DFT results

formula	symmetry	case	method	remark	result
Hg2TeO3	Pma2, #28	free carriers (electrons)	r2SCAN with spin–orbit coupling	-	Seebeck coefficient at 300 K (doping 1e+18 per cm³) -439 μV/K; Seebeck coefficient at 300 K (doping 1e+19 per cm³) -246 μV/K; Seebeck coefficient at 300 K (doping 1e+20 per cm³) -94 μV/K; Seebeck coefficient at 300 K (doping 1e+21 per cm³) -60 μV/K
As2Se2S	R-3m	holes	r2SCAN with spin–orbit coupling	The undoped crystal's own electrons and holes change the coefficient by 10 μV/K or more up to 10¹⁸ per cm³ at 600 K and up to 10¹⁹ at 900 K, and the second set's often at heavier doping and lower temperature too. Those values hang on the gap, and on giving electrons and holes the same relaxation time. r2SCAN usually makes a gap too narrow. HSE06 gives these bands a gap of 0.80 eV	Seebeck coefficient at 300 K (doping 1e+18 per cm³) 535 μV/K; Seebeck coefficient at 300 K (doping 1e+19 per cm³) 346 μV/K; Seebeck coefficient at 300 K (doping 1e+20 per cm³) 182 μV/K; Seebeck coefficient at 300 K (doping 1e+21 per cm³) 58 μV/K
grumiplucite (Bi2HgS4)	-	p-type conduction	HSE06 with spin–orbit coupling	-	Seebeck coefficient at 300 K (doping 1e+18 per cm³) 442 μV/K; Seebeck coefficient at 300 K (doping 1e+19 per cm³) 252 μV/K; Seebeck coefficient at 300 K (doping 1e+20 per cm³) 109 μV/K; Seebeck coefficient at 300 K (doping 1e+21 per cm³) 83 μV/K
Cu2InGaSe4	I-42m, #121	free carriers (electrons)	r2SCAN with spin–orbit coupling	The undoped crystal's own electrons and holes change the coefficient by 10 μV/K or more up to 10¹⁸ per cm³ at 600 K and up to 10¹⁹ at 900 K, and the second set's often at heavier doping and lower temperature too. Those values hang on the gap, and on giving electrons and holes the same relaxation time. r2SCAN usually makes a gap too narrow. HSE06 gives these bands a gap of 0.78 eV	Seebeck coefficient at 300 K (doping 1e+18 per cm³) -116 μV/K; Seebeck coefficient at 300 K (doping 1e+19 per cm³) -52 μV/K